At the vdW-DF3-opt1 level, CuMo (Pnma) shows a cell volume (Z = 8) of 215.5 Å³ and a volume per atom of 13.47 Å³.
At the PET-OMAD-S (machine-learned potential) level, ordered Zr0.8Hf0.2O2 (R-3m) shows a unit-cell volume (hexagonal axes) of 484.2 Å³ and a number of atoms in the cell of 45.
According to PBEsol, Ag3La4Pt2Zn3 (Fmm2) has a unit cell volume (Z = 4) of 1078 Å³.
At the r2SCAN level, SrPdAl (Pbcm) shows a unit cell volume of 277.2 Å³ and a number of atoms in the cell of 12.
At the r2SCAN+U level, La8O24ReTi5 (R-3) shows a cell volume V (hexagonal axes, 114 atoms) of 1419 Å³ and a volume per atom of 12.45 Å³.
At the LDA level, Bi2Ir (Fm-3m) shows a unit cell volume of 286.7 Å³ and a number of atoms in the cell of 12.
At the Stillinger-Weber (force field) level, Se3TeZn4 (R3m) shows a unit cell volume (hexagonal axes) of 583.1 Å³ and a number of formula units Z of 3.
According to PBEsol, IrV7 (I4/mmm) has a unit cell volume (16 atoms) of 207.0 Å³.
At the HSE12 level, WPt2 (Immm) shows a conventional cell volume of 89.77 Å³ and a number of formula units Z of 2.
According to LAK, W2FeB2 (P4/mbm) (remark: doubtful) has a cell volume V (10 atoms) of 107.9 Å³.
According to HSE06, MgNiO10SnTi3 (P-1) has a unit cell volume (Z = 2) of 344.0 Å³.
At the PBEsol level, Co2HfSi2 (I4/mmm) shows a cell volume of 129.6 Å³ and a number of atoms in the cell of 10.
At the r2SCAN+rVV10 level, ordered Rb1.5K0.5TlCl3 (C2/m) shows a unit cell volume (24 atoms) of 798.5 Å³.
According to HISS, Mo3NbW2 (Amm2) has a cell volume V (Z = 2) of 189.9 Å³ and a volume per atom of 15.83 Å³.
According to PBEsol, double perovskite La2LiO6Ru has a volume of the unit cell of 240.8 Å³ and a number of formula units Z of 2.
At the PBEsol level, wurtzite cadmium monosulfide (P63mc) shows a unit-cell volume (Z = 2) of 99.29 Å³ and a volume per atom of 24.82 Å³.
At the r2SCAN level, Ca3Cu3Ga (C2/m) shows a conventional cell volume (Z = 4) of 614.6 Å³.
According to HSE06, Mg2Pd2Al (C2/m) has a volume of the unit cell of 174.3 Å³ and a number of atoms in the cell of 10.
At the PET-OMat-S (machine-learned potential) level, rock salt lutetium monoselenide shows a volume of the unit cell (8 atoms) of 179.1 Å³ and a volume per atom of 22.38 Å³.
At the SOGGA11 level, Mo3S6W (Pm) shows a unit cell volume of 160.5 Å³ and a number of formula units Z of 1.
At the EAM (force field) level, Ag3Al4CuMg4 (P2/m) shows a cell volume V (12 atoms) of 219.7 Å³.
According to PET-OMat-S (machine-learned potential), full-Heusler HfPd2Sn has a unit cell volume (Z = 4) of 288.3 Å³ and a volume per atom of 18.02 Å³.
According to PBEsol, O6P2Ra (P-31m) has a volume of the conventional unit cell of 109.2 Å³, a number of atoms in the cell of 9 and a volume per atom of 12.13 Å³.
At the PBE+D3(BJ) level, I6Mg2Pb (R3m) shows a unit cell volume (hexagonal axes) of 972.2 Å³ and a number of formula units Z of 3.